Calculations on BrIrS₂ (space group R3̄m) with r²SCAN shifted to the HSE06 gap yield a calculated excess of the optical onset over the energy gap of 0.53 eV, a threshold energy for direct absorption of 10 per micrometer of 2.19 eV and an ideal PCE at 0.5 μm absorber thickness (direct transitions only) of 14.4 %.

Calculations on C₁₀H₁₀N₄NiS₄ (space group C2/c) with r²SCAN+rVV10 shifted to the HSE06 gap yield a calculated excess of the optical onset over the energy gap of 0.01 eV, a threshold energy for direct absorption of 10 per micrometer of 1.79 eV and an ideal PCE at 0.5 μm absorber thickness (direct transitions only) of 21.1 %.

Calculations on LiO₈Pu₂Tl (space group Cmmm) with r²SCAN shifted to the HSE06 gap yield a calculated excess of the optical onset over the energy gap of 0.08 eV, a threshold energy for direct absorption of 10 per micrometer of 2.47 eV, an α at 589 nm (direct transitions only) of 0.00 per μm and an ideal PCE at 0.5 μm absorber thickness (direct transitions only) of 12.7 %.

With r²SCAN shifted to the HSE06 gap, we obtain for Y2O2Te (space group P63/mmc) a calculated excess of the optical onset over the energy gap of 0.81 eV, a threshold energy for direct absorption of 10 per micrometer of 3.53 eV, an α at 589 nm (direct transitions only) of 0.58 per μm and an ideal PCE at 0.5 μm absorber thickness (direct transitions only) of 12.5 %.

With r²SCAN shifted to the HSE06 gap, we obtain for CsMn₅S₈ (space group P1) a calculated excess of the optical onset over the energy gap of 0.21 eV, a threshold energy for direct absorption of 10 per micrometer of 1.50 eV, an α at 589 nm (direct transitions only) of 24 per μm and an ideal PCE at 0.5 μm absorber thickness (direct transitions only) of 26.6 %.

With r²SCAN+rVV10 shifted to the HSE06 gap, we obtain for BrF₂Tl (space group C2/m) a calculated excess of the optical onset over the energy gap of 0.20 eV, a threshold energy for direct absorption of 10 per micrometer of 3.54 eV, an α at 589 nm (direct transitions only) of 0.00 per μm and an ideal PCE at 0.5 μm absorber thickness (direct transitions only) of 7.4 %.

With r²SCAN+rVV10 shifted to the HSE06 gap, we obtain for C34H20F4O2 (space group P-1) a calculated excess of the optical onset over the energy gap of 0.01 eV, a threshold energy for direct absorption of 10 per micrometer of 1.59 eV and an ideal PCE at 0.5 μm absorber thickness (direct transitions only) of 29.0 %.

Calculations on Mg2FeRuO6 (space group R3) with r²SCAN+U shifted to the HSE06 gap yield a calculated excess of the optical onset over the energy gap of 0.27 eV, a threshold energy for direct absorption of 10 per micrometer of 2.85 eV, an α at 589 nm (direct transitions only) of 0.00 per μm and an ideal PCE at 0.5 μm absorber thickness (direct transitions only) of 7.1 %.